Calculated properties

1. CdCl2-type cadmium(II) bromide, ε = +4.5% along [112̄0], all other strain components zero: r²SCAN+D3(BJ) electron band mass 0.30 m₀